W2Mo (Fmmm, #69) was studied in DFT (r2SCAN), where its W 5d PDOS at EF (states/eV/W atom) equals 0.33 and its Mo 4d PDOS at EF (states/eV/Mo atom) equals 0.42.

Within DFT (r2SCAN), RuRh6Pt (P4/mmm) is found to have a main component Vzz of the EFG tensor at Ru of -0.73 ×10²¹ V/m², an electric field gradient asymmetry η at the ruthenium nucleus of 0.00, a magnitude of e²qQ/h at the Ru site of 8.07 MHz and a frequency of the uppermost Ru NQR line of 2.42 MHz.